At the rev-vdW-DF2 level, Ti6Si2CF6 (P-31m, No. 162) (remark: doubtful: the cell and its end members may not have kept one structure) shows a mixing energy relative to Ti2CF2 and Ti2SiF2 in the P-3m1 structure of 124.2 meV/atom.